HSE06+SOC predicts that electrons in the conduction band of BeCN$_2$ (I$\bar{4}$m2) has a largest ratio of power factor to scattering time at 300 K of 12 ×10¹⁰ W/(m K² s), a largest ratio of power factor to scattering time at 600 K of 41 ×10¹⁰ W/(m K² s) and a largest ratio of power factor to scattering time at 900 K of 86 ×10¹⁰ W/(m K² s).
SevenNet-0 (machine-learned potential) gives Ba2ZnF6 (P-3m1) (+0.75% uniaxial strain along [0001]) a strain energy of 0.181 meV atom⁻¹ and a σ (uniaxial, tension positive) of 0.508 GPa.
DFT-PBEsol predicts that Ge$_2$Ir$_2$Np (I4/mmm) has a net magnetic moment μ of 0.81 μ_B/atom.
DFT-r2SCAN predicts that IrNaNd$_2$O$_6$ (P2$_1$/c) has an electron DOS effective mass of 7.2 m_e, an effective density of states in the conduction band at 300 K of 4.8e+20 cm^-3, an energy separation to the next conduction band of the same spin of 0.00 eV, an effective mass of holes of 10 m_e, a hole DOS effective mass of 7.8 m_e and an effective density of states in the valence band at 300 K of 5.4e+20 cm^-3.
DFT-r2SCAN predicts that AgAsCaO$_4$ (Cmcm) has a formation energy relative to the convex hull of 0.0 meV atom⁻¹, a cohesive energy of 4.58 eV per atom and a density of 4.91 g/cc.
r²SCAN+rVV10 gives OSnZn (R3m) an E$_{form}$ of -0.87 eV per atom.
DFT-r2SCAN predicts that Zr on Sc's site next to a vacancy of Sc in cubic Sc2O3 (Ia-3) (remark: the host may rearrange around Zr_Sc–v_Sc(+1)) has a metastable (+1/0) level relative to the valence band maximum of 1.04 eV.
DFT-HSE06 predicts that Al5Cd (Pmma) (remark: doubtful: it includes the strain energy of another functional's geometry) has an E$_{form}$ of 0.13 eV per atom.